With GFN1-xTB (tight binding), we obtain for Si3Ge7 (space group R3m) a conventional cell volume (hexagonal axes) of 706.7 Å³, a number of atoms in the cell of 30 and a volume per atom of 23.56 Å³.

Calculations on MgGaAlSe2TeS (space group P1) with HSE06 yield a volume of the unit cell of 184.8 Å³, a number of formula units Z of 1 and a volume per atom of 26.40 Å³.

With r²SCAN+rVV10, we obtain for Ag4In (space group P-6m2) a unit cell volume (Z = 2) of 182.1 Å³.

Calculations on Ni3Ag2IrCu9 (space group Cm) with PBEsol yield a unit cell volume (Z = 2) of 366.3 Å³.

With r2SCAN, we obtain for ErNi4P2 (space group P42/mnm) a unit cell volume (Z = 2) of 175.6 Å³ and a volume per atom of 12.54 Å³.

Calculations on ScGe3Te6 (space group P21/m) with r²SCAN+rVV10 yield a conventional cell volume (20 atoms) of 583.8 Å³ and a volume per atom of 29.19 Å³.

Calculations on NaHg3 (space group P63/mmc) with PBEsol yield a cell volume V of 184.4 Å³ and a number of atoms in the cell of 8.

With PBEsol, we obtain for Y5As (space group R-3m) a unit cell volume (hexagonal axes, 18 atoms) of 540.4 Å³ and a volume per atom of 30.02 Å³.

With r2SCAN, we obtain for BaReO3 (space group P63/mmc) a conventional cell volume of 407.7 Å³ and a number of formula units Z of 6.

Calculations on La3Ni2IrZn3 (space group P-6) with PBEsol yield a volume of the unit cell (9 atoms) of 175.1 Å³ and a volume per atom of 19.45 Å³.

Calculations on Hf2TiSe6 (space group C2/m) with HSE06+D3 yield a unit cell volume (18 atoms) of 440.5 Å³.

Calculations on Cs3Rb4Au5O2 (space group Immm) with r2SCAN yield a unit-cell volume (Z = 2) of 939.1 Å³.

Calculations on BiAs7 (space group R3m) with r²SCAN+D3(BJ) (remark: doubtful: it relaxed to a cell whose proportions differ from the given one's by over 8%) yield a unit cell volume (hexagonal axes) of 585.6 Å³, a number of atoms in the cell of 24 and a volume per atom of 24.40 Å³.

Calculations on LiBiMgO4 (space group Imma) with r2SCAN yield a conventional cell volume of 342.2 Å³ and a number of formula units Z of 4.

With r²SCAN+rVV10, we obtain for Pb4SSe2Te (space group R3m) a unit cell volume (hexagonal axes) of 706.5 Å³ and a number of formula units Z of 3.

Calculations on CuZn2Si (space group Pmm2) with r2SCAN yield a unit-cell volume of 54.60 Å³, a number of atoms in the cell of 4 and a volume per atom of 13.65 Å³.

With HSE06, we obtain for CuMg2InS4 (space group Pmn21) a conventional cell volume (Z = 2) of 354.7 Å³.

Calculations on Li2BaP2 (space group I4/mmm) with HSE06 yield a unit cell volume of 197.1 Å³ and a number of formula units Z of 2.

Calculations on ThNi8BeSi4 (space group I4/mcm) with PBEsol yield a cell volume V of 664.7 Å³, a number of atoms in the cell of 56 and a volume per atom of 11.87 Å³.

Calculations on Ba2Sr2Ti3GeO12 (space group R-3m) with r2SCAN yield a unit cell volume (hexagonal axes, Z = 3) of 774.0 Å³ and a volume per atom of 12.90 Å³.

Calculations on CsAgO (space group Cmcm) with PBE+U+D3 yield a volume of the unit cell of 367.0 Å³ and a number of formula units Z of 4.

With r2SCAN, we obtain for Ca2MgAu3P3 (space group P63/mmc) a volume of the conventional unit cell (Z = 2) of 355.3 Å³ and a volume per atom of 19.74 Å³.

With r2SCAN, we obtain for GdCrOS2 (space group C2/m) a unit cell volume (20 atoms) of 323.4 Å³.

Calculations on Cu2CdSnTeS3 (space group Cm) with r2SCAN yield a unit cell volume (16 atoms) of 371.4 Å³.